First-principles data

Sr2Pt3GaSi4 in P-4m2 was studied in r2SCAN, where its E_hull equals 12 meV per atom, its cohesion energy equals 5.06 eV atom⁻¹, its DOS at the Fermi level equals 0.34 per eV per atom, its γ_bare equals 8.1 mJ/(mol K²), its mass density equals 8.46 g/cm3 and its spin-orbit-corrected formation energy per atom equals -0.838 eV atom⁻¹.
Within r2SCAN, Co4IrAl5 in P4/mmm is found to have an E_hull of 14 meV per atom, a cohesion energy of 5.03 eV atom⁻¹, a DOS at the Fermi level of 0.24 per eV per atom, a γ_bare of 5.5 mJ/(mol K²), a mass density of 7.91 g/cm3 and a spin-orbit-corrected formation energy per atom of -0.630 eV atom⁻¹.
Within r2SCAN, Cr4GaC2P in P-6m2 is found to have an E_hull of 43 meV per atom, a cohesion energy of 4.59 eV atom⁻¹, a DOS at the Fermi level of 0.54 per eV per atom, a γ_bare of 10.16 mJ/(mol K²) and a mass density of 6.01 g/cm3.
SrNi2Sn2 in Fddd was studied in r2SCAN, where its E_hull equals 37 meV per atom, its cohesion energy equals 3.91 eV atom⁻¹, its DOS at the Fermi level equals 0.60 per eV per atom, its γ_bare equals 7.15 mJ/(mol K²), its mass density equals 6.76 g/cm3 and its spin-orbit-corrected formation energy per atom equals -0.389 eV atom⁻¹.
TiV2W2 in P21/m was studied in r2SCAN, where its E_hull equals 51 meV per atom, its cohesion energy equals 6.01 eV atom⁻¹, its DOS at the Fermi level equals 1.05 per eV per atom, its γ_bare equals 12.40 mJ/(mol K²), its mass density equals 11.49 g/cm3 and its spin-orbit-corrected formation energy per atom equals -0.005 eV atom⁻¹.
Pb2AsI in R-3m was studied in r2SCAN+rVV10, where its E_hull equals 0.0 meV per atom, its cohesion energy equals 3.05 eV atom⁻¹, its DOS at the Fermi level equals 0.03 per eV per atom, its γ_bare equals 0.32 mJ/(mol K²), its mass density equals 7.85 g/cm3 and its spin-orbit-corrected formation energy per atom equals -0.295 eV atom⁻¹.
Within r2SCAN, HfAgZn2 in Cmcm is found to have an E_hull of 127 meV per atom, a cohesion energy of 3.13 eV atom⁻¹, a DOS at the Fermi level of 0.52 per eV per atom, a γ_bare of 4.88 mJ/(mol K²), a mass density of 10.37 g/cm3 and a spin-orbit-corrected formation energy per atom of -0.088 eV atom⁻¹.
BaSrZn2 in R3m was studied in r2SCAN+rVV10, where its E_hull equals 0.0 meV per atom, its cohesion energy equals 2.07 eV atom⁻¹, its DOS at the Fermi level equals 0.68 per eV per atom, its γ_bare equals 6.40 mJ/(mol K²) and its mass density equals 4.06 g/cm3.
Ba3MgIn2 in P4/mmm was studied in r2SCAN, where its E_hull equals 75 meV per atom, its cohesion energy equals 2.47 eV atom⁻¹, its DOS at the Fermi level equals 0.82 per eV per atom, its γ_bare equals 11.52 mJ/(mol K²) and its mass density equals 4.63 g/cm3.
Within r2SCAN, Ra2YbSnO6 in Fm-3m is found to have an E_hull of 3 meV per atom, a cohesion energy of 5.15 eV atom⁻¹, a DOS at the Fermi level of 0.30 per eV per atom, a γ_bare of 7.0 mJ/(mol K²), a mass density of 9.08 g/cm3 and a spin-orbit-corrected formation energy per atom of -2.640 eV atom⁻¹.
In experiments on BaAg (FeB type, Pnma), the density is 5.68 g/cm³ (X-ray diffraction). Within r2SCAN, BaAg in Pm-3m is found to have an E_hull of 39 meV per atom, a cohesion energy of 2.68 eV atom⁻¹, a DOS at the Fermi level of 0.94 per eV per atom, a γ_bare of 4.44 mJ/(mol K²) and a mass density of 6.00 g/cm3.
Within r2SCAN, Ca2HfPt4Si3 in P-4m2 is found to have an E_hull of 73 meV per atom, a cohesion energy of 5.76 eV atom⁻¹, a DOS at the Fermi level of 0.60 per eV per atom, a γ_bare of 14.0 mJ/(mol K²), a mass density of 10.13 g/cm3 and a spin-orbit-corrected formation energy per atom of -1.018 eV atom⁻¹.
Within r2SCAN, Nb6WSn in Pm-3 is found to have an E_hull of 10 meV per atom, a cohesion energy of 6.36 eV atom⁻¹, a DOS at the Fermi level of 0.59 per eV per atom, a γ_bare of 11.20 mJ/(mol K²), a mass density of 9.84 g/cm3 and a spin-orbit-corrected formation energy per atom of -0.127 eV atom⁻¹.
Pd5Al2 in Pnma was studied in r2SCAN, where its E_hull equals 0.0 meV per atom, its cohesion energy equals 4.69 eV atom⁻¹, its DOS at the Fermi level equals 0.26 per eV per atom, its γ_bare equals 4.34 mJ/(mol K²) and its mass density equals 9.62 g/cm3.
Within r2SCAN, LaScZn10 in Pmmm is found to have an E_hull of 38 meV per atom, a cohesion energy of 2.18 eV atom⁻¹, a DOS at the Fermi level of 0.33 per eV per atom, a γ_bare of 9.2 mJ/(mol K²) and a mass density of 6.93 g/cm3.
Within r2SCAN, KSr2TcO5 in Immm is found to have an E_hull of 42 meV per atom, a cohesion energy of 5.13 eV atom⁻¹, a DOS at the Fermi level of 0.30 per eV per atom, a γ_bare of 6.30 mJ/(mol K²) and a mass density of 4.77 g/cm3.
Within r2SCAN, Sr5Ag3 in I4/mcm is found to have an E_hull of 4 meV per atom, a cohesion energy of 2.41 eV atom⁻¹, a DOS at the Fermi level of 0.59 per eV per atom, a γ_bare of 11.12 mJ/(mol K²) and a mass density of 4.41 g/cm3.
Zn6InGa2 in P4/mmm was studied in r2SCAN, where its E_hull equals 60 meV per atom, its cohesion energy equals 1.82 eV atom⁻¹, its DOS at the Fermi level equals 0.28 per eV per atom, its γ_bare equals 5.85 mJ/(mol K²) and its mass density equals 7.11 g/cm3.
Within r2SCAN+U, Cs2Co3FeF12 in R-3m is found to have an E_hull of 1 meV per atom, a DOS at the Fermi level of 0.14 per eV per atom, a γ_bare of 5.8 mJ/(mol K²) and a mass density of 4.29 g/cm3.
Within r2SCAN, Ti2V3Ru in P63/mmc is found to have an E_hull of 32 meV per atom, a cohesion energy of 5.21 eV atom⁻¹, a DOS at the Fermi level of 0.51 per eV per atom, a γ_bare of 7.20 mJ/(mol K²) and a mass density of 6.56 g/cm3.
Within r2SCAN, LaPt2Sn2 in P21/m is found to have an E_hull of 0.0 meV per atom, a cohesion energy of 5.35 eV atom⁻¹, a DOS at the Fermi level of 0.49 per eV per atom, a γ_bare of 5.80 mJ/(mol K²), a mass density of 11.17 g/cm3 and a spin-orbit-corrected formation energy per atom of -0.965 eV atom⁻¹.
DyIrIn in P-62m was studied in r2SCAN (remark: 4f levels left out), where its E_hull equals 0.0 meV per atom, its DOS at the Fermi level equals 0.60 per eV per atom, its γ_bare equals 4.26 mJ/(mol K²), its mass density equals 12.33 g/cm3 and its spin-orbit-corrected formation energy per atom equals -0.836 eV atom⁻¹.
Within r2SCAN, Sr2Pd5In3 in Ibam is found to have an E_hull of 82 meV per atom, a cohesion energy of 3.76 eV atom⁻¹, a DOS at the Fermi level of 0.44 per eV per atom, a γ_bare of 10.4 mJ/(mol K²) and a mass density of 7.82 g/cm3.
PuIn2Bi in P4/mmm was studied in r2SCAN+rVV10, where its E_hull equals 0.0 meV per atom, its cohesion energy equals 3.34 eV atom⁻¹, its DOS at the Fermi level equals 0.61 per eV per atom, its γ_bare equals 5.76 mJ/(mol K²), its mass density equals 10.81 g/cm3 and its spin-orbit-corrected formation energy per atom equals -0.415 eV atom⁻¹.
ScMg2Ir in Cmcm was studied in r2SCAN, where its E_hull equals 68 meV per atom, its cohesion energy equals 4.14 eV atom⁻¹, its DOS at the Fermi level equals 0.47 per eV per atom, its γ_bare equals 4.44 mJ/(mol K²), its mass density equals 6.06 g/cm3 and its spin-orbit-corrected formation energy per atom equals -0.482 eV atom⁻¹.
Within r2SCAN, BaYAg10 in Pmmm is found to have an E_hull of 46 meV per atom, a cohesion energy of 3.03 eV atom⁻¹, a DOS at the Fermi level of 0.47 per eV per atom, a γ_bare of 13.2 mJ/(mol K²) and a mass density of 8.41 g/cm3.
Within r2SCAN+rVV10, Hf2AsS2 in R-3m is found to have an E_hull of 54 meV per atom, a cohesion energy of 6.02 eV atom⁻¹, a DOS at the Fermi level of 0.32 per eV per atom, a γ_bare of 3.70 mJ/(mol K²), a mass density of 7.75 g/cm3 and a spin-orbit-corrected formation energy per atom of -1.496 eV atom⁻¹.
Within r2SCAN, BaCuAl2 in Cmcm is found to have an E_hull of 0.0 meV per atom, a cohesion energy of 3.60 eV atom⁻¹, a DOS at the Fermi level of 0.47 per eV per atom, a γ_bare of 4.44 mJ/(mol K²) and a mass density of 4.45 g/cm3.
Ti2AlSn3 in Amm2 was studied in r2SCAN, where its E_hull equals 79 meV per atom, its cohesion energy equals 4.02 eV atom⁻¹, its DOS at the Fermi level equals 0.38 per eV per atom, its γ_bare equals 5.40 mJ/(mol K²), its mass density equals 6.73 g/cm3 and its spin-orbit-corrected formation energy per atom equals -0.228 eV atom⁻¹.
Within r2SCAN, Mo3Fe in Cmmm is found to have an E_hull of 83 meV per atom, a cohesion energy of 5.31 eV atom⁻¹, a DOS at the Fermi level of 0.56 per eV per atom, a γ_bare of 5.24 mJ/(mol K²) and a mass density of 9.67 g/cm3.
Ti4Sn2CO in P-3m1 was studied in r2SCAN, where its E_hull equals 100 meV per atom, its cohesion energy equals 5.56 eV atom⁻¹, its DOS at the Fermi level equals 0.60 per eV per atom, its γ_bare equals 11.36 mJ/(mol K²), its mass density equals 6.42 g/cm3 and its spin-orbit-corrected formation energy per atom equals -1.094 eV atom⁻¹.
Within r2SCAN, Ca4Pd2Ga3 in C2/m is found to have an E_hull of 106 meV per atom, a cohesion energy of 3.37 eV atom⁻¹, a DOS at the Fermi level of 0.44 per eV per atom, a γ_bare of 9.45 mJ/(mol K²) and a mass density of 4.50 g/cm3.